First-principles data

[r2SCAN+rVV10] Na3NpCl6 (space group R-3): magnetization M = 0.40 μ_B/atom
[r2SCAN+rVV10] BaCaNi (space group P21/m): electric field gradient (EFG) Vzz at barium nuclei = -8.62 ×10²¹ V/m², η of the EFG at Ba = 0.43, modulus of the barium nuclear quadrupole coupling e²Qq/h = 49.2 MHz, highest-frequency Ba NQR line = 25.4 MHz, electric field gradient (EFG) Vzz at calcium nuclei = 2.25 ×10²¹ V/m², η of the EFG at Ca = 0.97